monoclinic Ir₂La₂Si (C2/c, monoclinic) by LDA -> net magnetic moment 0.00 μB/formula unit
cubic Co₂Si (Fm3̄m, cubic) by HSE06 (remark: other calculations of this phase find no net moment) -> total magnetic moment per formula unit 0.61 μB
cubic Cs₂O₆PbTe (Fm3̄m, cubic) by r2SCAN+rVV10 -> magnetic moment 0.00 μB/formula unit
orthorhombic LaMnN₃ (Cmcm, orthorhombic) by r²SCAN -> magnetic moment per formula unit 0.00 μB